r²SCAN gives TaNb2C2 [No. 166] a magnetization M of 0.00 Bohr magnetons per atom.
r²SCAN predicts that Ba2MgCuZn2 [Ibam] has a magnetization M of 0.09 Bohr magnetons per atom.